First-principles data

In5N4Sb in R3m by PBEsol -> conventional cell volume (hexagonal axes) 552.4 Å³, number of formula units Z 3
Bi2MgO6 in P-31m by PBEsol -> unit-cell volume 116.2 Å³, number of formula units Z 1